Computed values

[DFT (r2SCAN)] HfMgO3 in R3c: volume of the unit cell (hexagonal axes) = 340.8 Å³, number of formula units Z = 6
[r²SCAN+rVV10] AgTlTeO3 in Iba2: unit cell volume (Z = 8) = 833.3 Å³
[PET-OMat-S (machine-learned potential)] VMgNaO4 in Cmcm: unit cell volume = 348.4 Å³, number of atoms in the cell = 28, volume per atom = 12.44 Å³
[DFT (r2SCAN)] Mn3YO5 in P3m1: cell volume V = 345.9 Å³, number of formula units Z = 3, volume per atom = 12.81 Å³
[DFT (r2SCAN)] Ni2PdRuB2 in Fmm2: cell volume V (Z = 4) = 242.5 Å³, volume per atom = 10.10 Å³
[r²SCAN+rVV10] VCrSe4 in P-6m2: unit-cell volume (Z = 1) = 122.6 Å³
[DFT (r2SCAN)] cubic La2O3 in Ia-3: volume of the conventional unit cell (80 atoms) = 1474 Å³
[PET-MAD-S 1.6 (machine-learned potential)] BiMnO4 in Cmcm: conventional cell volume = 274.3 Å³, number of atoms in the cell = 24
[DFT (PBE)] Bi4CrVPd3 in P63/mmc: conventional cell volume = 385.9 Å³, number of atoms in the cell = 18, volume per atom = 21.44 Å³
[DFT (r2SCAN)] Nb2S in P4/nmm: cell volume = 105.9 Å³, number of formula units Z = 2
[DFT (PBEsol)] zinc-blende CdO: volume of the conventional unit cell (8 atoms) = 130.6 Å³, volume per atom = 16.32 Å³
[DFT (r2SCAN)] CaZnTe2 in P-31m: cell volume = 342.1 Å³, number of atoms in the cell = 12
[DFT (r2SCAN)] Os2Ge3 in P-4c2: conventional cell volume (Z = 4) = 310.0 Å³
[r²SCAN+rVV10] ZnNa2SiTe4 in I-4: conventional cell volume = 509.9 Å³, number of atoms in the cell = 16
[PET-OMat-S (machine-learned potential)] LuTaS2 in P-6m2: unit cell volume = 84.17 Å³, number of atoms in the cell = 4
[PET-OMAD-S (machine-learned potential)] AlIn2NSb2 in F222: volume of the conventional unit cell = 511.9 Å³, number of atoms in the cell = 24
[r²SCAN+SOC] WNbB2 in Pmc21: cell volume V = 86.73 Å³, number of formula units Z = 2
[r²SCAN+U] Mn2TaSe6 in C2/m: conventional cell volume = 418.1 Å³, number of formula units Z = 2
[r²SCAN+rVV10] Ba7Bi8O24 in R32: unit cell volume (hexagonal axes, 117 atoms) = 1914 Å³, volume per atom = 16.36 Å³
[DFT (PBEsol)] Ca3AsPO8 in R3m: volume of the unit cell (hexagonal axes) = 467.0 Å³, number of atoms in the cell = 39
[PET-OMAD-S (machine-learned potential)] YMoN3 in Ama2: conventional cell volume = 288.8 Å³, number of formula units Z = 4
[hybrid DFT (HSE06)] Ag2SrGeS4 in I222: unit cell volume (16 atoms) = 365.9 Å³
[PET-OMAD-S (machine-learned potential)] CuAu-ordered InCuTe2 in P-4m2: unit cell volume (4 atoms) = 119.1 Å³
[rigid-ion Morse (force field)] ScZnAlO4 in Imma: volume of the unit cell (28 atoms) = 298.4 Å³, volume per atom = 10.66 Å³